Calculated properties

- galena (PbS) in Fm-3m: PW91 volume of the conventional unit cell 215.8 Å³, number of formula units Z 4
- TiTa3SiB in Aem2: DFT (r2SCAN) volume of the conventional unit cell (24 atoms) 350.2 Å³
- BaFe2PBi in No. 107: MACE-MPA-0 (machine-learned potential) volume of the conventional unit cell 213.3 Å³, number of formula units Z 2
- Ba2WS4Cl2 in C2: r2SCAN+rVV10 volume of the conventional unit cell 551.0 Å³, number of formula units Z 2
- Ti3AlC in Pm-3m: DFT (r2SCAN) volume of the conventional unit cell 72.35 Å³, number of atoms in the cell 5, volume per atom 14.47 Å³
- Ga5In2N4As3 in No. 8: hybrid DFT (HSE06) volume of the conventional unit cell (28 atoms) 467.5 Å³
- Pt2Ti3Si4 in P3m1: DFT (PBEsol) volume of the conventional unit cell 145.0 Å³, number of formula units Z 1
- InCu in No. 194: TM volume of the conventional unit cell (Z = 2) 72.49 Å³
- wurtz-stannite SnCdLi2S4: DFT (r2SCAN) volume of the conventional unit cell 364.8 Å³, number of atoms in the cell 16
- TiHfWO6 in No. 149: DFT (r2SCAN) volume of the conventional unit cell 100.4 Å³, number of atoms in the cell 9
- mu-Ni6Ta7: DFT (r2SCAN) volume of the conventional unit cell (hexagonal axes) 555.7 Å³, number of atoms in the cell 39
- Sb5AsP6 in No. 157: rVV10 volume of the conventional unit cell (Z = 1) 332.1 Å³
- Nb5Ga3 in I4/mcm: RPBE volume of the conventional unit cell (Z = 4) 554.9 Å³, volume per atom 17.34 Å³
- GeTa2O7 in Pnma: r2SCAN+rVV10 volume of the conventional unit cell 486.0 Å³, number of formula units Z 4
- cubic indium nitride: DFT (PBE) volume of the conventional unit cell 130.5 Å³, number of formula units Z 4
- AlZrHfN3 in No. 156: RPBE volume of the conventional unit cell 66.50 Å³, number of formula units Z 1, volume per atom 11.08 Å³